First-principles data

Calculations on a (010) slab of orthorhombic perovskite LaScO3 (terminated by a half-occupied layer of LaO over O) with DFT-r2SCAN yield an E_surf of 1.91 J m⁻².

Calculations on the (10-10) surface of Sr3RhPt2Sn3 in P-62m with DFT-r2SCAN yield an E_surf of 0.83 J m⁻².